First-principles data

tetragonal HgFr2F2Cl2 (100) (No. 139), film thickness 9.9 Å by HSE06 → computed smallest direct gap 4.266 eV
rhombohedral CdPb4STe4 (No. 160) by r2SCAN+rVV10 → computed smallest direct gap 0.925 eV